Computed values

- Ti2MnAl3 (space group P63/mmc): r²SCAN shear modulus 95.9 GPa, Young's modulus 225 GPa, Poisson ratio 0.17, density 4.11 g/cm³, hydrostatic bulk modulus 114 GPa, universal anisotropy index 0.01